Calculated properties

compound; space group; method; result
C8H8N2O2; P-1; r²SCAN+rVV10; "hole effective mass at 4° from [1−11] 1.9 m₀; hole effective mass at 17° from [110] 13 m₀; hole effective mass at 12° from [10−1] 15 m₀"
C12H8B2I2; C2/m, monoclinic; r²SCAN+rVV10; "mh* (9° from c*) 1.7 m₀; m*h,b 3.1 m₀; hole effective mass at 9° from the a axis 4.5 m₀"
Pt3V2Se8; Pbam, orthorhombic; DFT (r2SCAN); "hole effective mass along [001] 1.0 m₀; effective hole mass parallel to a 1.6 m₀; m*h,b 2.3 m₀"
Rb2RhCl2F4; I4/mmm, tetragonal; DFT (r2SCAN); "mh* (ab plane) 4.4 m₀; hole effective mass along [001] 2.7 m₀"
CsYPuBr6; P-31c, trigonal; r²SCAN+rVV10; mh* (ab plane) 39 m₀
Sr3S2Cl2; C2/m, monoclinic; r²SCAN+rVV10; "m*h,b 1.4 m₀; effective hole mass parallel to a 1.7 m₀"
AuRhF6; R-3, rhombohedral; DFT (r2SCAN); "mh* (ab plane) 2.9 m₀; hole effective mass along [001] 2.4 m₀"
Ta2NbO7F; Cmmm; DFT (r2SCAN); "hole effective mass along [001] 1.4 m₀; effective hole mass parallel to a 2.1 m₀; m*h,b 5.5 m₀"
arsenic(II) sulfide; C2/m, monoclinic; r²SCAN+rVV10; "effective mass of holes at 25° to the c-axis 0.37 m₀; hole effective mass at 15° from [101] 0.54 m₀; m*h,b 2.0 m₀"
Y2RhSbO7; Imma, orthorhombic; DFT (r2SCAN); "effective hole mass parallel to a 1.2 m₀; hole effective mass along [001] 1.8 m₀; m*h,b 2.7 m₀"
C6H10O3; P32, trigonal; r²SCAN+rVV10; "mh* (ab plane) 23 m₀; hole effective mass along [001] 15 m₀"
Cu4FeGe2S7; C2, monoclinic; DFT (r2SCAN); "mh* (18° from c*) 0.79 m₀; m*h,b 1.9 m₀; hole effective mass at 18° from the a axis 4.5 m₀"
LaTiTaO6; Pna21, orthorhombic; DFT (r2SCAN); "hole effective mass along [001] 2.5 m₀; effective hole mass parallel to a 3.6 m₀; m*h,b 9.5 m₀"
BaH2TeO2F4; Pmn21; DFT (r2SCAN); "effective hole mass parallel to a 9.5 m₀; hole effective mass along [001] 30 m₀"
Li2SnGeBr6; R3; r²SCAN+rVV10; "mh* (ab plane) 1.1 m₀; hole effective mass along [001] 1.8 m₀"
KNaAmF6; P-1, triclinic; DFT (r2SCAN); hole effective mass at 3° from the a axis 22 m₀
C2H3KN10O3; P21/c, monoclinic; r²SCAN+rVV10; "hole effective mass at 13° from [10−1] 4.0 m₀; mh* along [101] 9.3 m₀; m*h,b 39 m₀"
grossite (monocalcium dialuminate); -; DFT (r2SCAN); "effective mass of holes at 2° to the c-axis 0.73 m₀; hole effective mass at 2° from the normal to the bc plane 24 m₀; m*h,b 49 m₀"
C11H14ClN3O3S; P-1, triclinic; r²SCAN+rVV10; "hole effective mass at 3° from the a axis 6.8 m₀; hole mass mh at 13° off the b-axis 22 m₀"
vanadium(III) orthophosphate; Pnma, orthorhombic; r²SCAN+U; "hole effective mass along [001] 33 m₀; m*h,b 36 m₀"
C30H22N8O2; P-1; r²SCAN+rVV10; "hole mass mh at 19° off the b-axis 2.0 m₀; hole effective mass at 19° from the normal to the bc plane 7.0 m₀; mh* (3° from c*) 20 m₀"
Tl6AtBr5; C2/m; r²SCAN+rVV10; "mh* along [10−1] 0.34 m₀; m*h,b 0.50 m₀; hole effective mass at 2° from [101] 0.52 m₀"
C11H12N6O3; Cc; r²SCAN+rVV10; "mh* (12° from c*) 2.2 m₀; hole effective mass at 12° from the a axis 7.0 m₀"
RaTe2O6; Cmcm; DFT (r2SCAN); "effective hole mass parallel to a 0.99 m₀; hole effective mass along [001] 4.9 m₀"